Calculated properties

At the r2SCAN+D4 level, rhombohedral NH<sub>4</sub>Cl<sub>3</sub> [#160] shows a net moment of 0.00 μB per atom.
At the HSE06 hybrid DFT level, W2MoSi6 [C222] shows a calculated band gap of 0.36 eV.